First-principles data

According to r2SCAN with HSE06 band edges, F on O's site in LiNbO3-type ZnGeO3 (R3c) (remark: further charges may be stable) has an E(+/0) - E_VBM of 3.67 eV and a donor ionization energy (+/0) of 0.01 eV.

At the r2SCAN+rVV10 with HSE06 band edges level, substitutional B on the Ge site (B_Ge) in monoclinic Ba2GaGeN (P2_1/m, no. 11) shows an acceptor ionization energy (0/-) of 0.35 eV and an E_CBM - E(0/-) of 0.03 eV.

According to HSE06 hybrid DFT, a Cu interstitial (Cu_i) in monoclinic NdCuS2 (P2_1/c, no. 14) (remark: 4f levels left out) has an E(+/0) - E_VBM of 2.05 eV, a donor ionization energy (+/0) of 0.02 eV, an acceptor ionization energy (0/-) of 2.06 eV and an E_CBM - E(0/-) of 0.00 eV.

At the r2SCAN with HSE06 band edges level, O vacancy in Ge2ON2 (Cmc21) shows an E(2+/0) - E_VBM of 1.09 eV, an E_CBM - E(2+/0) of 3.35 eV, an acceptor ionization energy (0/-) of 4.25 eV and an E_CBM - E(0/-) of 0.18 eV.

According to r2SCAN with HSE06 band edges, substitutional In on the Cd site (In_Cd) in orthorhombic Cu2CdSnS4 (Pmn2_1, no. 31) has an E(+/0) - E_VBM of 1.12 eV and a donor ionization energy (+/0) of 0.01 eV.

According to r2SCAN meta-GGA, Fe on Ga's site next to Sn on Ga's site in beta-Ga2O3 (C2/m) has an E(+/0) - E_VBM of 2.79 eV.

According to r2SCAN with HSE06 band edges, substitutional N on the Se site (N_Se) in rhombohedral Mg2SeS (R-3m, no. 166) (remark: further charges may be stable) has an acceptor ionization energy (0/-) of 0.14 eV and an E_CBM - E(0/-) of 2.75 eV.

At the r2SCAN with HSE06 band edges level, a Sb interstitial (Sb_i) in cubic AgSbF6 (Ia-3, no. 206) (remark: further charges may be stable) shows an E(3+/+) - E_VBM of 0.82 eV and an E_CBM - E(3+/+) of 2.92 eV.

At the r2SCAN with HSE06 band edges level, substitutional Li on the Cd site (Li_Cd) in tetragonal AgCuCdSiSe4 (I-4, no. 82) shows an acceptor ionization energy (0/-) of 0.07 eV and an E_CBM - E(0/-) of 1.30 eV.

According to r2SCAN with HSE06 band edges, substitutional Al on the Ti site (Al_Ti) in tetragonal Pb2ZrTiO6 (P4mm, no. 99) (remark: further charges may be stable) has an acceptor ionization energy (0/-) of 0.42 eV and an E_CBM - E(0/-) of 3.05 eV.

According to HSE06 hybrid DFT, H in an interstitial position (H_i) in tetragonal CdZnGe2P4 (I-4, no. 82) has an E(+/-) - E_VBM of 1.39 eV and an E_CBM - E(+/-) of 0.46 eV.

At the r2SCAN+rVV10 with HSE06 band edges level, substitutional Br on the Se site (Br_Se) in triclinic Rb4Th2(P2Se6)3 (P-1, no. 2) (2i site at (0.27, 0.03, 0.98)) shows an E(+/-) - E_VBM of 1.12 eV and an E_CBM - E(+/-) of 1.22 eV.

At the DD-RSH-CAM level, a F vacancy defect (v_F) in rhombohedral SrCaF4 (R-3m, no. 166) (6c site (0, 0, 0.13)) shows an E(+/0) - E_VBM of 10.51 eV, a donor ionization energy (+/0) of 2.47 eV, an acceptor ionization energy (0/-) of 11.47 eV and an E_CBM - E(0/-) of 1.51 eV.

According to r2SCAN with HSE06 band edges, a Sr interstitial (Sr_i) in tetragonal SrBe2N2 (I4/mcm, no. 140) has an E(2+/+) - E_VBM of 2.50 eV, an E_CBM - E(2+/+) of 0.56 eV, an E(+/0) - E_VBM of 2.95 eV and a donor ionization energy (+/0) of 0.12 eV.

At the HSE06 hybrid DFT level, substitutional F on the O site (F_O) in α-AgI3O8 (4c site (0.08, 0.25, 0.41)) shows an E(+/-) - E_VBM of 1.95 eV and an E_CBM - E(+/-) of 1.77 eV.

According to r2SCAN+rVV10 with HSE06 band edges, substitutional K on the Ba site (K_Ba) in triclinic BaAg2SnSeS3 (P1, no. 1) has an acceptor ionization energy (0/-) of 0.04 eV and an E_CBM - E(0/-) of 1.17 eV.

At the r2SCAN+rVV10 with HSE06 band edges level, an As vacancy defect (v_As) in rhombohedral CdInAsS (R3m, no. 160) (remark: further charges may be stable) shows an E(+/0) - E_VBM of 0.63 eV, a donor ionization energy (+/0) of 0.29 eV, an acceptor ionization energy (0/-) of 0.74 eV and an E_CBM - E(0/-) of 0.17 eV.

At the r2SCAN with HSE06 band edges level, H in an interstitial position (H_i) in tetragonal BaSm2PtO5 (P4/mbm, no. 127) (remark: further charges may be stable; 4f levels left out) shows an E(+/-) - E_VBM of 2.78 eV and an E_CBM - E(+/-) of 1.12 eV.

According to r2SCAN meta-GGA, Ga on Si's site next to Se on Si's site in diamond cubic Si (Fd-3m) (remark: at or just beyond a band edge in HSE06) has an acceptor ionization energy (0/-) of 0.90 eV.

According to DD-RSH-CAM, substitutional Li on the Zn site (Li_Zn) in monoclinic Sr2ZnBiP (P2_1/m, no. 11) has an acceptor ionization energy (0/-) of 0.00 eV and an E_CBM - E(0/-) of 0.92 eV.

According to DD-RSH-CAM, a Sb vacancy defect (v_Sb) in tetragonal ScGeSbO6 (P4_2nm, no. 102) has an E(3+/2+) - E_VBM of 0.61 eV, an E_CBM - E(3+/2+) of 4.49 eV, an acceptor ionization energy (0/-) of 2.35 eV, an E_CBM - E(0/-) of 2.76 eV, an E(-/2-) - E_VBM of 2.96 eV and an E_CBM - E(-/2-) of 2.14 eV.

At the HSE06 hybrid DFT level, substitutional N on the Si site (N_Si) in orthorhombic Ba2AgSi3 (Fddd, no. 70) (on the 16f position with (x, y, z) = (0.12, 0.47, 0.12)) shows an E(+/0) - E_VBM of 0.16 eV and a donor ionization energy (+/0) of 0.01 eV.

At the HSE06 hybrid DFT level, a N interstitial (N_i) in orthorhombic InGa2N3 (Cmc2_1, no. 36) shows an E(2+/+) - E_VBM of 0.39 eV, an E_CBM - E(2+/+) of 1.78 eV, an E(+/0) - E_VBM of 1.70 eV and a donor ionization energy (+/0) of 0.46 eV.

At the HSE06 hybrid DFT level, Zr on the Mg site (Zr_Mg) in triclinic Mg4ZrN4 (P-1, no. 2) (2i site at (0.24, 0.55, 0.93)) (remark: further charges may be stable) shows an E(2+/+) - E_VBM of 2.31 eV, an E_CBM - E(2+/+) of 0.10 eV, an E(+/0) - E_VBM of 2.38 eV and a donor ionization energy (+/0) of 0.03 eV.

According to HSE06 hybrid DFT, substitutional Sb on the Ge site (Sb_Ge) in wurtzite-stannite Cu2HgGeS4 (Pmn2_1, no. 31) has an E(+/0) - E_VBM of 0.97 eV and a donor ionization energy (+/0) of 0.21 eV.

According to r2SCAN meta-GGA, a pair made of substitutional Y on the Hf site and substitutional N on the O site (Y_Hf–N_O) in hafnon (HfSiO4) (remark: N_O–Y_Hf(+4) may not be converged; the host may rearrange around N_O–Y_Hf(+1); the host may rearrange around N_O–Y_Hf(+4)) has an E(4+/+) - E_VBM of 0.32 eV.

According to HSE06 hybrid DFT, substitutional C on the O site (C_O) in orthorhombic CaPdP2O7 (Imma, no. 74) (Wyckoff position 16j (0.22, 0.14, 0.44)) (remark: further charges may be stable) has an acceptor ionization energy (0/-) of 1.58 eV and an E_CBM - E(0/-) of 0.79 eV.

According to r2SCAN with HSE06 band edges, a Si vacancy defect (v_Si) in tetragonal CaMg3SiN4 (I4_1/a, no. 88) (remark: further charges may be stable) has an E(4+/3+) - E_VBM of 0.64 eV, an E_CBM - E(4+/3+) of 3.07 eV, an E(3+/2+) - E_VBM of 0.84 eV, an E_CBM - E(3+/2+) of 2.87 eV, an E(2+/+) - E_VBM of 1.40 eV and an E_CBM - E(2+/+) of 2.30 eV.

At the HSE06 hybrid DFT level, H in an interstitial position (H_i) in cubic ZnTe (F-43m, no. 216) shows an E(+/-) - E_VBM of 1.15 eV and an E_CBM - E(+/-) of 1.17 eV.

According to DD-RSH-CAM, P on Si's site in Sr3Ta6Si4O26 (P-62m) (remark: further charges may be stable) has an E(+/-) - E_VBM of 6.11 eV and an E_CBM - E(+/-) of 0.26 eV.

At the HSE06 hybrid DFT level, substitutional O on the S site (O_S) in orthorhombic BiPS4 (Ibca, no. 73) (on the 16f position with (x, y, z) = (0.24, 0.17, 0.09)) shows an E(2+/0) - E_VBM of 0.97 eV and an E_CBM - E(2+/0) of 1.32 eV.

At the r2SCAN+rVV10 with HSE06 band edges level, substitutional F on the O site (F_O) in monoclinic C14H14BrNO5 (P2_1, no. 4) (Wyckoff site 2a, x = 0.46, y = 0.91, z = 0.18) shows an E(+/0) - E_VBM of 0.46 eV, a donor ionization energy (+/0) of 2.47 eV, an acceptor ionization energy (0/-) of 2.53 eV and an E_CBM - E(0/-) of 0.39 eV.